Formula; Symmetry; Functional; Result
AlCsP2S7; C2, No. 5; DFT-HSE06; "theoretical smallest valence-to-conduction band separation at the same k-point 3.71 eV; theoretical band gap with SOC 3.69 eV"
Be2GeP4Sn; I-4, No. 82; DFT-r2SCAN; elastic tensor component C16 0.3 GPa